| Formula | Symmetry | Case | Functional | Remark | Formation energy [eV/atom] |
|---|---|---|---|---|---|
| ordered Ta<sub>0.5</sub>Nb<sub>0.5</sub>S<sub>2</sub> | P2/m, #10 | freestanding sheet, 1 monolayer | PBE+D3(BJ) | - | -1.1 |
| BaGe<sub>2</sub>F | P4/nmm, #129 | - | PBEsol | - | -1.7 |
| vacancy-ordered double perovskite Cs<sub>2</sub>PtBr<sub>6</sub> | - | - | r2SCAN | - | -1.2 |
| Ga<sub>27</sub>As<sub>26</sub>Te | F-43m, #216 | - | r2SCAN | - | -0.4 |
| PbHSCl | C2/m | - | r2SCAN+rVV10 | - | -0.8 |
| Ba2MgZn3Bi4 | C222 | - | r2SCAN+rVV10 | - | -0.5 |
| PbEu3S4 | Cmmm | - | r2SCAN+rVV10 | - | -2.0 |
| La3In4Ga | I4/mcm | - | optB88-vdW | - | -0.6 |
| W3Pt | Pm-3n | - | r2SCAN | - | 0.0 |
| YSc<sub>4</sub>N<sub>5</sub> | I4/m, #87 | - | PBE | doubtful: it includes the strain energy of another functional's geometry | -1.8 |
| Mg<sub>3</sub>CuAl<sub>3</sub>Si<sub>2</sub> | P3m1, #156 | - | r2SCAN | - | -0.1 |
| InPS<sub>4</sub> | I-4, #82 | - | HSE06+D3 | - | -0.5 |